{"compound": "CdTe2", "space_group": "Pa-3", "method": "rSCAN", "unit-cell volume (Z = 4) [Å³]": 378.4, "volume per atom [Å³]": 31.53}
{"compound": "AlB2-type ScB2", "method": "revPBE+D3", "unit-cell volume (3 atoms) [Å³]": 28.89}